compound, symmetry, system, theory, remark, result
Mg5ZnN4, #59, holes, r2SCAN+SOC, -, thermoelectric power at 900 K and a carrier density of 1e+18 cm⁻³ 773 μV K⁻¹; thermoelectric power at 900 K and a carrier density of 1e+19 cm⁻³ 576 μV K⁻¹; thermoelectric power at 900 K and a carrier density of 1e+20 cm⁻³ 378 μV K⁻¹; thermoelectric power at 900 K and a carrier density of 1e+21 cm⁻³ 181 μV K⁻¹
LiScCoSb, #216, -, r2SCAN+SOC, -, SOC-induced valence-band spin splitting 5 meV; magnitude of the conduction-band spin splitting 0.00 meV
Nb4AgAu5, P4/mmm, -, r2SCAN meta-GGA, -, G 60.5 GPa; Young's modulus E 162 GPa; Poisson's ratio 0.34; crystallographic density D_x 14 g/cm³; bulk modulus 173 GPa; A^U 0.55
RbLi2P, Pmmn, -, r2SCAN shifted to the HSE06 gap, -, "index of refraction along a at a wavelength of 589 nm 2.45; n (E ∥ b, λ = 589 nm) 2.73; refractive index at 589 nm for light polarized along c 2.72"
Hf2CuPd, #225, -, HISS, -, lowest zone-center optical phonon frequency (negative if imaginary) 38.21 cm⁻¹
AgBiSCl2, Cmcm, "Bi on Ag's site, in the growth that favours it most", r2SCAN with HSE06 band edges, further charges may be stable, formation energy with the Fermi level at midgap 0.22 eV
La3In3ZrTe8, R-3m, on the lattice of Y3In3ZrTe8, mTASK, -, density of states within about 0.4 eV of the Fermi energy 0.087 states/eV per atom
MgInF3, #12, -, r2SCAN+rVV10, -, magnitude of C_Q(In) 260 MHz; highest ν_NQR(In) 43.2 MHz
K2AcNpO6, P21/c, -, r2SCAN meta-GGA, -, 3p orbital population per K atom (occupied states) 5.9; normalized first moment of the occupied K 3p projected density of states about the VBM -12.06 eV; 6d orbital population per Ac atom (occupied states) 1.1; normalized first moment of the occupied Ac 6d projected density of states about the VBM -2.30 eV; 5f orbital population per Ac atom (occupied states) 0.5; normalized first moment of the occupied Ac 5f projected density of states about the VBM -1.70 eV
AgSbTeO6, P-31c, -, r2SCAN meta-GGA, -, principal EFG component V_zz at the Ag site -2.25 ×10²¹ V/m²; asymmetry parameter η of the Ag EFG tensor 0.00; principal EFG component V_zz at the Sb site 6.10 ×10²¹ V/m²; asymmetry parameter η of the Sb EFG tensor 0.00; magnitude of C_Q(Sb) 80.1 MHz; highest ν_NQR(Sb) 24.0 MHz
F-43m InP(110) on F-43m HoAuSn(110), -, -, r2SCAN+rVV10 with HSE06 band edges, 4f levels left out, valence-band offset (InP minus HoAuSn) -1.14 eV; conduction-band offset (InP minus HoAuSn) 0.20 eV
Fe3Ge, Pm-3m, (221) surface, r2SCAN meta-GGA, -, workfunction 4.3 eV
Ag2CuAl, #99, -, r2SCAN meta-GGA, -, G 37.9 GPa; Young's modulus E 103 GPa; Poisson's ratio 0.35; crystallographic density D_x 8.40 g/cm³; bulk modulus 117 GPa; A^U 3.4
OsTeSe, P213, -, r2SCAN+rVV10, -, net magnetic moment μ 0.0 μB per atom
CoFeCrO4, Imma, -, HSE06 hybrid DFT, -, computed smallest valence-to-conduction band separation at the same k-point 2.88 eV
BaZnCl4, #52, -, r2SCAN+rVV10, -, valence-band separation E_v1 − E_v2 0.01 eV
Ca2SiS4 (calcium thiosilicate), #62, -, "an estimate of Ce³⁺'s light (r2SCAN+U ΔSCF and a learned potential's force constants, scaled to measurement)", -, "estimated E_em (Ce³⁺, 5d→4f) 2.32 eV"
MnP-type nickel monogermanide, -, dilute Ti solute, r2SCAN meta-GGA, it replaces Ge; with a chemical potential of -0.23 eV for the replaced atom, E_sol relative to the pure solute element -0.03 eV
Zr2AtBr5, #38, -, r2SCAN+SOC, -, SOC-induced valence-band spin splitting 5 meV; valence-band spin-splitting constant 0.50 eV Å; magnitude of the conduction-band spin splitting 1 meV
Ca3HfTa3N8, #166, -, r2SCAN meta-GGA, -, closest Ta–N contact distance 2.12 angstrom; closest Hf–N contact distance 2.17 angstrom; closest Ca–N contact distance 2.43 angstrom
LiCl(100)/CdP2(100), -, -, r2SCAN+rVV10 with HSE06 band edges, -, valence-band offset (LiCl minus CdP2) -3.40 eV; conduction-band offset (LiCl minus CdP2) 2.38 eV
CdAl2SiP4, #121, temperature: 300, r2SCAN+rVV10, -, c-axis lattice thermal conductivity at 300 K from the Boltzmann transport equation with r2SCAN 21.89 W/m·K
SrAlGe, #187, "(10-11) face, terminated by Ge over Sr", r2SCAN meta-GGA, -, workfunction 3.6 eV
In2Bi, I4/mmm, -, r2SCAN+rVV10, -, In-5s N(E_F) per eV per In atom 0.14; In-5p N(E_F) per eV per In atom 0.28; Bi-6s N(E_F) per eV per Bi atom 0.037; Bi-6p N(E_F) per eV per Bi atom 0.55
scheelite-type zirconium orthogermanate, -, "+4.5% (001) biaxial strain, out-of-plane dimension fixed", r2SCAN meta-GGA, -, lowest zone-center optical phonon frequency (negative if imaginary) 147.4 cm⁻¹; mean high-frequency relative permittivity 4.729; orientationally averaged refractive index in the long-wavelength limit 2.175; n_e − n_o -0.079
Ti8Pt3Ag, #123, -, r2SCAN meta-GGA, -, hyperbolic spectral bandwidth Δ(ħω) 0.00 eV; average interband contribution to Im(ε) in the 800–2500 nm range 39
Pd3Ag, #221, "-2.25% (001) biaxial strain, out-of-plane dimension fixed", LAK, doubtful, Fermi velocity averaged over the Fermi surface 3.240 10⁵ m/s
Ta7Ir6B8, #175, -, r2SCAN meta-GGA, -, ε_2^inter(3 eV) 21; ε_2^inter(5 eV) 12
Sc2Au4Zn3, C2/m, -, r2SCAN meta-GGA, -, plasma frequency ω_p 4.46 eV; Fermi velocity v_F (rms) 5.44 ×10⁵ m/s; bulk resistivity × electron mean free path 14.5 ×10⁻¹⁶ Ω m²; minimum plasma frequency 4.03 eV; highest plasma frequency ω_p in any direction 5.15 eV; resistivity–mean free path product along the best axis 11.0 ×10⁻¹⁶ Ω m²
BaNiSe2, #129, -, r2SCAN meta-GGA, -, principal EFG component V_zz at the Ba site 5.34 ×10²¹ V/m²; asymmetry parameter η of the Ba EFG tensor 0.14; magnitude of C_Q(Ba) 30.5 MHz; highest ν_NQR(Ba) 15.3 MHz; principal EFG component V_zz at the Ni site -2.85 ×10²¹ V/m²; asymmetry parameter η of the Ni EFG tensor 0.08
Sr2BiGaSe5, #36, 600 K, r2SCAN+rVV10, -, "lattice heat conductivity 0.74 W/m·K; isotopically pure κ_ph 0.74 W/m·K; κ_lat (grain size 100 nm) 0.66 W/m·K; thermal diffusivity due to phonons 0.49 mm²/s; isochoric heat capacity per unit volume 1.51 MJ/(m³ K); anharmonic linewidth/frequency (heat-capacity-weighted, %) 4.8"
PdGeSe, Pca21, -, r2SCAN meta-GGA, -, lightness (L*) 80; color coordinate a* 0.00; color parameter b* 2; chroma (C*_ab) 2